First-principles data

| Crystal | Space group | Method | Result |
|---|---|---|---|
| Li2CuF4 | P2/c, No. 13 | r²SCAN | crystallographic density Dx 3.48 g/cc; E_compound − E_competing phases 31 meV/atom; crystal binding energy relative to isolated atoms 4.08 eV/atom |
| HfCu4Al8 | I4/mmm, No. 139 | r²SCAN | crystallographic density Dx 5.76 g/cc; E_compound − E_competing phases 48 meV/atom; crystal binding energy relative to isolated atoms 4.15 eV/atom; density of states at the Fermi level 0.27 per eV per atom |
| TiSi | Fm-3m | GGA-PBEsol | density of states within about 0.2 eV of the Fermi energy 0.300 states/eV per atom; mean Fermi velocity ⟨vF⟩ 3.494 10⁵ m/s |
| LiCo3Ge2O8 | C2/m | r2SCAN+U | maximum on-site magnetic moment 3.00 μ_B; magnetisation μ0M 0.00 T; energy of the lowest non-ferromagnetic order relative to the ferromagnetic state -11.1 meV per magnetic atom |